First-principles data

* CdO₃Sn (Pnma): MACE-MPA-0 (machine-learned potential) volume of the unit cell (20 atoms) 251.0 Å³, volume per atom 12.55 Å³
* Ba₂Ga₃Mg₆ (P6̄2m): r2SCAN meta-GGA volume of the unit cell 303.7 Å³, number of atoms in the cell 11